Calculated properties

amorphous indium-gallium-zinc-oxygen (14.3 at.% In, 14.3 at.% Ga, 14.3 at.% Zn and 57.1 at.% O), gallium vacancy (V_Ga), site-averaged; HSE06 (remark: this method failed its lab check; a learned potential made the glass); effective U for charge state -2: -0.54 eV
amorphous indium-oxygen (40 at.% In and 60 at.% O), ruthenium substituting for indium (Ru_In), site-averaged; HSE06 (remark: this method failed its lab check; a learned potential made the glass; only 3 of 6 sites gave a value); effective U for charge state 0: 0.61 eV
amorphous aluminum-magnesium-oxygen (28.6 at.% Al, 14.3 at.% Mg and 57.1 at.% O), titanium substituting for magnesium (Ti_Mg), site-averaged; HSE06 (remark: this method failed its lab check; a learned potential made the glass; only 3 of 6 sites gave a value); effective U for charge state 0: 0.88 eV
amorphous hafnium-silicon-oxygen (16.7 at.% Hf, 16.7 at.% Si and 66.7 at.% O), arsenic substituting for oxygen (As_O), site-averaged; HSE06 (remark: this method failed its lab check; a learned potential made the glass); effective U for charge state 0: 0.48 eV